First-principles data

r²SCAN run on Cu2Fe3Sb(PO4)6 [P1], 121Sb Mössbauer parameters finished: antimony isomer shift referenced to InSb = 9.44 mm/s, signed quadrupole coupling constant (QCC) of Sb = 1.48 mm/s, principal EFG component V_zz at the Sb site = -3.38 ×10²¹ V/m², asymmetry parameter of the electric field gradient at Sb = 0.41